orthorhombic CuGaTeS (space group I212121, No. 24), (011) surface plane / r2SCAN+rVV10 / surface energy: 0.5 J/m2
rhombohedral ZrSnO3 (space group R-3, No. 148) / r2SCAN+rVV10 / bulk modulus B_0: 40 GPa
hexagonal SrBi4Si3O13 (space group P63, No. 173) / DFT (r2SCAN) / electron band mass: 2.20 m_0
tetragonal YPt3Ga4 (space group P4/mmm, No. 123) / DFT (r2SCAN) / D(E_F): 0.44 per eV per atom
TiTa2Si2N6 (space group R-3m) / DFT (r2SCAN) / mass per unit volume: 7.93 g/cm^3 / atomisation energy per atom: 6.71 eV per atom / electronic DOS g(E_F): 0.09 per eV per atom
monoclinic CaGd2Te4 (space group P2/m, No. 10) / r2SCAN+rVV10 / magnetization M: 0.0 μB/atom
La2Rh12Sb7 (space group P-3) / DFT (r2SCAN) / D(E_F): 0.76 per eV per atom
V5Al (space group Cmmm) / DFT (r2SCAN) (remark: metallic, and in good metals electrons carry most of the heat) / electronic contribution to the thermal conductivity at 300 K (Wiedemann–Franz law): 13 W m-1 K-1 / bulk modulus divided by modulus of rigidity: 1.91 / speed of sound (longitudinal): 6.63 km s⁻¹ / transverse acoustic velocity: 3.68 km s⁻¹ / average speed of sound: 4.10 km s⁻¹ / T_D: 507 K / theoretical minimum κ_L: 1.3 W m-1 K-1